{"formula": "ZrTiVS6", "sg": "P3m1", "xc": "DFT (PBEsol)", "density of states within about 0.2 eV of the Fermi energy [states/eV per atom]": 0.247, "spin polarization near the Fermi level [%]": 64.49, "maximum local spin moment [μ_B]": 1.347}
{"formula": "intermetallic SrMgGaAl₂", "sg": "Imm2", "xc": "r2SCAN meta-GGA", "density of states within about 0.2 eV of the Fermi energy [states/eV per atom]": 0.247, "directionally averaged bare plasma frequency [eV]": 4.286, "directionally averaged resistivity–mean free path product [10⁻¹⁶ Ω m²]": 22.41}